Compound & Symmetry & Case & Theory & Result \\
\hline
La$_{2}$Rh$_{2}$Au & Cmmm & (110) slab, 3.8 Å thick & DFT-HSE06 & electronic density of states near the Fermi level (within about 0.2 eV) 0.498 states/eV per atom \\
CaMgP & I4/mmm & (100) slab, 8.2 Å thick & r²SCAN+D4 & CBM depth below vacuum 3.05 eV \\